Simulation summary

Crystal & Method & Remark & Result \\
\hline
1L-PtSeS/1L-MoTe$_{2}$ & r2SCAN+rVV10 & - & binding energy 16.3 meV/Å²; spacing 3.56 Å; interface dipole 0.261 eV \\
1L-Bi$_{2}$Te$_{3}$/1L-PbI$_{2}$ & r2SCAN+rVV10 & - & binding energy 10.17 meV/Å²; spacing 3.734 Å \\
1L-BiTeBr/1L-WSeS & r2SCAN+rVV10 & - & binding energy 12.74 meV/Å²; spacing 3.389 Å; interface dipole 0.006 eV \\
GeH on BiTeI & r2SCAN+rVV10 & unreliable, as it has next to no gap & binding energy 7.32 meV/Å² \\
phosphorene on MoTeS & r2SCAN+rVV10 & - & binding energy 19.0 meV/Å²; spacing 3.39 Å; interface dipole -0.0538 eV \\
BiOI on WSi2N4 & r2SCAN+rVV10 & - & binding energy 15.59 meV/Å²; spacing 3.521 Å; interface dipole 0.054 eV \\
1L-Cu$_{2}$WS$_{4}$/1L-PbFI & r2SCAN+rVV10 & - & binding energy 10.35 meV/Å²; spacing 3.533 Å; interface dipole 0.061 eV \\
1L-PtSTe/1L-Mo$_{0.25}$W$_{0.75}$S$_{2}$ & r2SCAN+rVV10 & - & binding energy 16.1 meV/Å²; spacing 3.66 Å; interface dipole -0.0960 eV \\
YOI on PtSeS & r2SCAN+rVV10 & - & binding energy 12.2 meV/Å²; spacing 3.60 Å; interface dipole -0.146 eV \\
YOI on HfS3 & r2SCAN+rVV10 & - & binding energy 13.4 meV/Å²; spacing 3.62 Å; interface dipole -0.0200 eV \\
1L-Sb$_{2}$Te$_{2}$Se/1L-SiH & r2SCAN+rVV10 & - & binding energy 8.73 meV/Å²; spacing 2.918 Å; interface dipole 0.019 eV \\
1L-WSeS/1L-SnS & r2SCAN+rVV10 & - & binding energy 19.05 meV/Å²; spacing 3.331 Å; interface dipole 0.092 eV \\